Task: estimate the DFT-r2SCAN result for Pb4SnSe2Te3 (R3m, rhombohedral) (-3% biaxial strain in the (0001) plane) (remark: without LO-TO splitting).
Answer: highest optical phonon frequency at Γ 147 1/cm

Task: estimate the MS1 result for TaRhRu2 (I-4m2).
Answer: average volume per atom 14.4 Å3/atom

Task: estimate the r2SCAN+U result for Na2CrH2F8 (C2/m, monoclinic).
Answer: shortest H–F bond length 0.97 angstrom, shortest Cr–F bond length 1.81 angstrom and shortest Na–F bond length 2.34 angstrom

Q: What does DFT-r2SCAN give for MgZn (Pm-3m)?
A: The partial DOS of Zn 3d states at E_F per eV and Zn atom is 0.004.